Simulation summary

TiS (space group P-6m2, No. 187); vdW-DF-cx; cell volume 29.26 Å³; number of atoms in the cell 2